Simulation summary

VTaNbC3 (Cm) | PET-OMat-S (machine-learned potential) | volume of the conventional unit cell: 127.1 Å³ | number of atoms in the cell: 12
In2GaAs3 (Cm) | PET-OMat-S (machine-learned potential) | volume of the conventional unit cell: 331.3 Å³ | number of atoms in the cell: 12
GdBO3 (No. 14) | PBE | volume of the conventional unit cell (20 atoms): 204.0 Å³
RhCa2 (No. 225) | r2SCAN | volume of the conventional unit cell: 325.4 Å³ | number of atoms in the cell: 12
GaAlN2 (P3m1) | r2SCAN+rVV10 | volume of the conventional unit cell: 43.37 Å³ | number of formula units Z: 1
CuLaMgP2 (No. 156) | PBEsol | volume of the conventional unit cell: 99.96 Å³ | number of atoms in the cell: 5 | volume per atom: 19.99 Å³
NiBi4 (P4/nbm) | PBEsol | volume of the conventional unit cell: 263.5 Å³ | number of atoms in the cell: 10 | volume per atom: 26.35 Å³
Au2Pt4Ni4Fe (No. 166) | r2SCAN | volume of the conventional unit cell (hexagonal axes): 464.6 Å³ | number of atoms in the cell: 33
Y4Se5S (No. 12) | r2SCAN+rVV10 | volume of the conventional unit cell: 555.2 Å³ | number of formula units Z: 2
NaNiFeF6 (R3) | PBE | volume of the conventional unit cell (hexagonal axes, 27 atoms): 352.4 Å³ | volume per atom: 13.05 Å³
RhPdSe2I2 (No. 12) | r2SCAN+rVV10 | volume of the conventional unit cell: 647.0 Å³ | number of formula units Z: 4
KCsH2 (No. 160) | MACE-MPA-0 (machine-learned potential) | volume of the conventional unit cell (hexagonal axes): 319.8 Å³ | number of formula units Z: 3
LuFeNO (P4/mmm) | r2SCAN+rVV10 | volume of the conventional unit cell: 46.78 Å³ | number of formula units Z: 1
SrCa2As2 (P-3m1) | PBEsol | volume of the conventional unit cell: 148.2 Å³ | number of atoms in the cell: 5
AlSbSe3 (No. 36) | HSE06+D3 | volume of the conventional unit cell (20 atoms): 521.6 Å³ | volume per atom: 26.08 Å³
GaAlZn4La6 (No. 139) | SevenNet-l3i5 (machine-learned potential) | volume of the conventional unit cell: 642.8 Å³ | number of formula units Z: 2
Ag5PtPd2 (No. 55) | r2SCAN | volume of the conventional unit cell (16 atoms): 261.0 Å³
PbO2 (P-3m1) | r2SCAN+rVV10 | volume of the conventional unit cell (3 atoms): 42.93 Å³ | volume per atom: 14.31 Å³
PdVTi2 (No. 40) | PBEsol | volume of the conventional unit cell (16 atoms): 236.4 Å³
NbBa2LaO6 (No. 123) | PBE | volume of the conventional unit cell: 169.7 Å³ | number of formula units Z: 1 | volume per atom: 16.97 Å³
RhTa (No. 51) | MACE-MPA-0 (machine-learned potential) | volume of the conventional unit cell: 191.8 Å³ | number of atoms in the cell: 12
PCl5 (Cmm2) | r2SCAN+D4 | volume of the conventional unit cell (12 atoms): 344.6 Å³ | volume per atom: 28.72 Å³
ZrHfCa2P4 (No. 10) | BEEF-vdW | volume of the conventional unit cell: 169.7 Å³ | number of atoms in the cell: 8 | volume per atom: 21.21 Å³
Bi3K (No. 221) | r2SCAN+rVV10 | volume of the conventional unit cell: 125.3 Å³ | number of atoms in the cell: 4
TiPbSr2O6 (No. 99) | PBE | volume of the conventional unit cell: 151.5 Å³ | number of formula units Z: 1
Zn3Sc2Ge (No. 25) | r2SCAN | volume of the conventional unit cell: 102.8 Å³ | number of formula units Z: 1 | volume per atom: 17.14 Å³
SnGe3Se3Te (No. 8) | r2SCAN | volume of the conventional unit cell: 413.9 Å³ | number of atoms in the cell: 16
GeSi6C (No. 160) | HSE12s+SOC | volume of the conventional unit cell (hexagonal axes, 24 atoms): 431.3 Å³
Cd (No. 225) | r2SCAN | volume of the conventional unit cell: 87.10 Å³ | number of atoms in the cell: 4
Sn2In3Ag3Co4 (No. 160) | PET-OMat-S (machine-learned potential) (remark: not the ground state) | volume of the conventional unit cell (hexagonal axes, Z = 3): 690.1 Å³
Sn3Si5 (No. 38) | MACE-MPA-0 (machine-learned potential) | volume of the conventional unit cell: 410.3 Å³ | number of formula units Z: 2
CoMgO2 (No. 156) | PBEsol (remark: not the ground state) | volume of the conventional unit cell (Z = 2): 91.95 Å³